Computed values

| Formula | Space group | Method | Result |
|---|---|---|---|
| orthorhombic C6H3Br3O2 | #19 | r²SCAN+rVV10 | volume of the unit cell 787.9 Å³; number of formula units Z 4 |
| Ti3Mo5 | Amm2 | HSE06 | conventional cell volume (Z = 2) 250.3 Å³ |
| trigonal Sn3Ge5 | #156 | GFN1-xTB (tight binding) | conventional cell volume 218.5 Å³; number of formula units Z 1 |
| hexagonal PtLuP | #187 | r2SCAN | unit-cell volume 54.51 Å³; number of atoms in the cell 3; volume per atom 18.17 Å³ |
| orthorhombic RaH2F4 | #70 | r2SCAN | unit cell volume 897.1 Å³; number of formula units Z 8 |
| triclinic Si3B4 | #2 | r2SCAN | volume of the unit cell (Z = 6) 531.3 Å³ |
| γ-Ni31Si12 | - | optB88-vdW | cell volume 475.2 Å³; number of formula units Z 1 |
| tetragonal Nb2PbSrO6 | #121 | PBE | cell volume V 269.4 Å³; number of formula units Z 2 |
| orthorhombic Bi2SnAu3 | #69 | PBEsol | unit cell volume (24 atoms) 580.1 Å³; volume per atom 24.17 Å³ |
| triclinic C28H34CoN4O12 | #2 | r²SCAN+rVV10 | unit cell volume 714.2 Å³; number of atoms in the cell 79; volume per atom 9.040 Å³ |
| CdIn2Se4 | P-42m | r2SCAN | unit cell volume 204.1 Å³; number of atoms in the cell 7 |
| rhombohedral GaInSSe | #160 | rev-vdW-DF2 | unit cell volume (hexagonal axes) 613.8 Å³; number of formula units Z 6 |
| Ba3In2Ge4 | C2/m | PET-OMat-S (machine-learned potential) | unit cell volume 543.8 Å³; number of atoms in the cell 18 |
| orthorhombic W3VNb4 | #65 | MACE-MPA-0 (machine-learned potential) | conventional cell volume 268.2 Å³; number of atoms in the cell 16 |
| monoclinic InSc4N5 | #12 | PBEsol | volume of the unit cell 228.6 Å³; number of atoms in the cell 20 |
| triclinic GaAlSc4Y2N8 | #1 | PET-MAD-S 1.6 (machine-learned potential) | conventional cell volume 187.5 Å³; number of formula units Z 1 |
| orthorhombic VTaO4 | #65 | PBE | unit cell volume (Z = 2) 135.1 Å³; volume per atom 11.26 Å³ |
| alpha-B | #166 | HSE06 | conventional cell volume (hexagonal axes) 257.4 Å³; number of atoms in the cell 36; volume per atom 7.150 Å³ |
| orthorhombic VCuO4 | #60 | r²SCAN+U | cell volume V 278.2 Å³; number of atoms in the cell 24 |
| monoclinic Sn2GeS4 | #14 | r²SCAN+rVV10 | unit cell volume (Z = 4) 698.9 Å³ |
| La5Th3Ge6 | Amm2 | r2SCAN | conventional cell volume 776.4 Å³; number of formula units Z 2 |
| β-WB | #63 | PET-OMAD-S (machine-learned potential) | volume of the conventional unit cell 82.29 Å³; number of atoms in the cell 8; volume per atom 10.29 Å³ |
| cubic CoK3F6 | #225 | PET-OMat-S (machine-learned potential) | cell volume V (Z = 4) 666.2 Å³; volume per atom 16.65 Å³ |
| CaS3 | Aea2 | HSE06 | unit cell volume (16 atoms) 361.8 Å³; volume per atom 22.61 Å³ |